Calculated properties

compound, symmetry, functional, result
Ag2Au2Sn, P4/mbm, r²SCAN, interband ε2 (3 eV) 6.0; interband ε2 (5 eV) 4.3
Zr2Ni5Ir, Pbam, r²SCAN, absorption of a small sphere in water (400 to 700 nm) 7.5 μm²/μm³; absorption of a small sphere in water (700 to 1350 nm) 2.1 μm²/μm³